DFT results

## FeGa2Al in P42/mnm
r²SCAN results
volume of the conventional unit cell (16 atoms): 246.9 Å³

## Co2Ge3Si in Aem2
r²SCAN results
unit-cell volume: 327.1 Å³
number of formula units Z: 4
volume per atom: 13.63 Å³

## Fr5Co2O7 in Fmm2
r2SCAN+U results
unit cell volume: 1453 Å³
number of atoms in the cell: 56

## Sc2In2GaN5 in R3m
MACE-MPA-0 (machine-learned potential) results
unit-cell volume (hexagonal axes, 30 atoms): 352.7 Å³

## cadmium selenide in P42/mnm
PET-MAD-S 1.6 (machine-learned potential) results
volume of the unit cell: 242.6 Å³
number of atoms in the cell: 8

## ScAl3N4 in Pmn21
HSE06 results
unit cell volume (16 atoms): 180.0 Å³
volume per atom: 11.25 Å³

## YAuZn in Pnma
HSE06 results
volume of the conventional unit cell (12 atoms): 247.3 Å³

## Cs2NaInBr2Cl4 in I4/mmm
r2SCAN+D3(BJ) results
unit-cell volume: 612.6 Å³
number of atoms in the cell: 20